formula; symmetry; method; result
Sc5SiSe2S2; C2/m; r2SCAN meta-GGA; "cell volume V (Z = 2) 387.7 Å³; volume per atom 19.39 Å³"
rhombohedral CrS (chromium monosulfide); R3̄; r²SCAN+rVV10; unit cell volume (hexagonal axes, Z = 18) 682.6 Å³
Na2HgSiS3Te; Cm; r2SCAN meta-GGA; unit cell volume (16 atoms) 408.2 Å³
rhombohedral La₂ZnPtO₆; R3̄; DFT (PBEsol); cell volume V (hexagonal axes, Z = 3) 369.3 Å³
ThPo2Br2; C2/m; PET-MAD-S 1.6 (machine-learned potential); "cell volume 728.8 Å³; number of atoms in the cell 20"
Ag3VO4; C2/c; r2SCAN meta-GGA; cell volume (32 atoms) 462.5 Å³
Zn3GaN3; P21/m; r2SCAN meta-GGA; "cell volume V 485.9 Å³; number of formula units Z 6"
tetragonal Fe₂CoInN; P4/mmm; r2SCAN meta-GGA; "unit cell volume (5 atoms) 58.20 Å³; volume per atom 11.64 Å³"